DFT results

Cs$_{3}$OCl (Pnma); r2SCAN+rVV10; hole mass along the b-axis 4.1 m_0; hole effective mass along c 36 m_0
Cr$_{2}$(SO$_{4}$)$_{3}$ (P2$_{1}$/c); r2SCAN+U; hole effective mass at 17 degrees from the crystallographic a direction 22 m_0; hole mass along the b-axis 37 m_0; m* of holes at 17° from the normal to (001) 38 m_0
MnTi$_{2}$NbO$_{8}$ (Cmmm); r2SCAN+U; hole mass along the b-axis 1.5 m_0; hole effective mass along c 17 m_0; hole effective mass along a 21 m_0
PuC10O2N2H10Cl4 (P-1); r2SCAN+rVV10; hole effective mass at 10° from the b axis 8.0 m_0; hole effective mass at 21° from [1$\bar{1}$1] 14 m_0; hole eff. mass (12° from bc-plane normal) 24 m_0
La2CuGaSe5 (Cmc21); r2SCAN+rVV10; hole mass along the b-axis 0.52 m_0; hole effective mass along a 1.0 m_0; hole effective mass along c 1.8 m_0
RbAg(NO$_{3}$)$_{2}$ (P2$_{1}$/c); DFT-r2SCAN; hole mass along the b-axis 5.5 m_0; hole effective mass along a 10 m_0
RaZn$_{2}$O$_{3}$ (I4/mmm); DFT-r2SCAN; ab-plane hole mass 0.76 m_0
RbIrTeO$_{6}$ (P312); DFT-r2SCAN; ab-plane hole mass 1.4 m_0
RbTmGeTe$_{3}$ (P2$_{1}$/m); r2SCAN+rVV10; hole mass along the b-axis 0.53 m_0; effective mass of holes in the [101] direction 0.93 m_0; hole effective mass at 14° from [10$\bar{1}$] 40 m_0
TlHF$_{3}$ (C2/c); DFT-r2SCAN; hole eff. mass (3° from c) 0.91 m_0; hole mass along the b-axis 1.8 m_0; hole eff. mass (3° from bc-plane normal) 5.7 m_0
NaHg2AcF8 (P2/m); DFT-r2SCAN; hole mass along the b-axis 8.1 m_0; hole effective mass at 6° from [101] 13 m_0; hole effective mass at 27 degrees from the crystallographic a direction 18 m_0
RbMgVCl$_{6}$ (C2); r2SCAN+U+rVV10; hole mass along the b-axis 8.1 m_0; hole effective mass at 24° from [10$\bar{1}$] 23 m_0; hole effective mass at 16° from [101] 42 m_0
AuAsP$_{2}$O$_{8}$ (C2/m); DFT-r2SCAN; hole mass along the b-axis 4.7 m_0; hole effective mass at 3° from [101] 7.9 m_0
CsMnP6O18 (P-1); r2SCAN+U; hole mass along the b-axis 16 m_0
Rb$_{3}$MnO$_{3}$ (P2$_{1}$/c); r2SCAN+U; hole effective mass at 4° from [101] 19 m_0; hole mass along the b-axis 24 m_0
LiSr$_{3}$OsO$_{6}$ (R$\bar{3}$c); DFT-r2SCAN; ab-plane hole mass 12 m_0; hole effective mass along c 9.2 m_0
CaIn$_{2}$Se$_{4}$ (I422); r2SCAN+rVV10; ab-plane hole mass 0.57 m_0; hole effective mass along c 2.0 m_0
CsMnHP$_{3}$O$_{10}$ (C2); r2SCAN+U; hole effective mass along a 3.4 m_0; hole mass along the b-axis 3.4 m_0
Ca$_{6}$Se$_{5}$S (C2/m); r2SCAN+rVV10; hole effective mass at 10° from [10$\bar{1}$] 0.78 m_0; hole effective mass perpendicular to that direction 0.77 m_0
Cs2Zn3PuF12 (R-3m); DFT-r2SCAN; ab-plane hole mass 0.82 m_0
YCuHfS4 (Imma); DFT-r2SCAN; hole effective mass along a 0.28 m_0; hole effective mass along c 0.83 m_0; hole mass along the b-axis 2.1 m_0
Rb3WF6 (P4/mnc); r2SCAN+U; ab-plane hole mass 24 m_0
BaCaS2 (R-3m); r2SCAN+rVV10; ab-plane hole mass 0.99 m_0; hole effective mass along c 0.76 m_0
RbICl$_{6}$ (C2/c); r2SCAN+rVV10; hole effective mass at 12° from [101] 1.3 m_0; hole effective mass at 12° from [10$\bar{1}$] 2.0 m_0; hole mass along the b-axis 2.4 m_0
Na$_{4}$PuO$_{4}$ (C2/m); DFT-r2SCAN; m* of holes at 17° from the normal to (001) 7.4 m_0
CdZn$_{2}$(PO$_{4}$)$_{2}$ (P$\bar{1}$); DFT-r2SCAN; m* of holes at 12° from the normal to (001) 1.1 m_0; hole eff. mass (14° from bc-plane normal) 2.2 m_0; hole effective mass at 6° from the b axis 3.1 m_0
LiCaAlH$_{6}$ (P$\bar{3}$1c); DFT-r2SCAN; ab-plane hole mass 0.99 m_0; hole effective mass along c 0.85 m_0
CsRbPdBr$_{4}$ (Pmmm); r2SCAN+rVV10; hole effective mass along a 3.2 m_0; hole mass along the b-axis 9.2 m_0; hole effective mass along c 20 m_0
Li$_{4}$YOsO$_{6}$ (C2); DFT-r2SCAN; hole effective mass at 6 degrees from the crystallographic a direction 4.7 m_0; m* of holes at 6° from the normal to (001) 11 m_0; hole mass along the b-axis 13 m_0
Li3ScNp2Se6 (C2/m); DFT-r2SCAN; hole effective mass at 9 degrees from the crystallographic a direction 0.60 m_0; m* of holes at 9° from the normal to (001) 1.8 m_0; hole mass along the b-axis 2.1 m_0
Cs$_{2}$CaNb$_{2}$O$_{7}$ (I4/mmm); DFT-r2SCAN; ab-plane hole mass 2.1 m_0
C$_{4}$H$_{14}$Cl$_{2}$N$_{2}$O (C2/c); r2SCAN+rVV10; hole effective mass at 20 degrees from the crystallographic a direction 8.2 m_0; hole mass along the b-axis 21 m_0; m* of holes at 20° from the normal to (001) 27 m_0